With r2SCAN meta-GGA, we obtain for MnRuNiGa (space group I-4m2) a unit cell volume of 102.1 Å³ and a number of atoms in the cell of 8.
Calculations on Cs2HfI4Cl2 (space group I4/mmm) with r2SCAN+rVV10 yield a unit cell volume (Z = 2) of 712.1 Å³ and a volume per atom of 39.56 Å³.
Calculations on Sc2N (space group I4/m) with r2SCAN meta-GGA yield a unit cell volume of 414.2 Å³ and a number of atoms in the cell of 24.
With WC, we obtain for gold (Au) (space group Im-3m) a unit cell volume (2 atoms) of 34.97 Å³ and a volume per atom of 17.49 Å³.
With r2SCAN meta-GGA, we obtain for Ba2CePtO6 (space group Fm-3m) a unit cell volume (40 atoms) of 600.4 Å³.
Calculations on Zr2CSe MAX phase (space group P63/mmc) with r2SCAN meta-GGA yield a unit cell volume of 132.0 Å³ and a number of formula units Z of 2.
Calculations on C7H5BrO2 (space group P2_1) with PET-MAD-S 1.6+D3(BJ) (machine-learned potential) yield a unit cell volume (30 atoms) of 326.2 Å³.
With r2SCAN meta-GGA, we obtain for ScMg5In2 (space group Amm2) a unit cell volume (Z = 2) of 353.8 Å³.
With DFT (PBEsol), we obtain for W4FeB4 (space group C2/m) a unit cell volume (Z = 2) of 183.2 Å³.
Calculations on Y5Mo2Se12 (space group C2/m) with r2SCAN meta-GGA yield a unit cell volume (Z = 2) of 993.4 Å³.
Calculations on Mn4Ni15Sb (space group P4/mmm) with r2SCAN meta-GGA yield a unit cell volume of 229.4 Å³ and a number of atoms in the cell of 20.
With r2SCAN meta-GGA, we obtain for tin (Sn) (space group C2/m) a unit cell volume of 589.1 Å³ and a number of atoms in the cell of 16.
Calculations on CsNaTh5Sb6 (space group R3m) with r2SCAN+rVV10 yield a unit cell volume (hexagonal axes) of 1355 Å³, a number of formula units Z of 3 and a volume per atom of 34.74 Å³.
With PET-OMAD-S (machine-learned potential), we obtain for CsCuCdS2 (space group Cmme) a unit cell volume of 518.9 Å³ and a number of atoms in the cell of 20.
With r2SCAN meta-GGA, we obtain for Ga3Al3Sb4As2 (space group Pmm2) a unit cell volume of 324.2 Å³ and a number of atoms in the cell of 12.
With HSE12, we obtain for CuTa2Sb3 (space group P-4m2) a unit cell volume (Z = 1) of 116.7 Å³.
Calculations on AgBe6Au11O24 (space group P-1) with r2SCAN+rVV10 yield a unit cell volume of 505.7 Å³ and a number of atoms in the cell of 42.
Calculations on CaTh2Sc (space group R-3m) with r2SCAN meta-GGA yield a unit cell volume (hexagonal axes, Z = 3) of 380.5 Å³.
Calculations on NiPd2Tl (space group P4/mmm) with SOGGA yield a unit cell volume (4 atoms) of 60.02 Å³.
With DFT (PBEsol), we obtain for B5P3As2 (space group R3m) a unit cell volume (hexagonal axes, 30 atoms) of 371.1 Å³.
With r2SCAN+U, we obtain for CoGaNbO6 (space group Pna2_1) a unit cell volume (Z = 4) of 429.5 Å³ and a volume per atom of 11.93 Å³.
With MS2, we obtain for cerussite (lead carbonate) a unit cell volume (Z = 4) of 268.2 Å³.
Calculations on MgCdSSe (space group P3m1) with MACE-MPA-0 (machine-learned potential) yield a unit cell volume (4 atoms) of 106.9 Å³ and a volume per atom of 26.73 Å³.
Calculations on elpasolite CLLC (space group Fm-3m) with DFT (PBEsol) yield a unit cell volume of 1188 Å³ and a number of atoms in the cell of 40.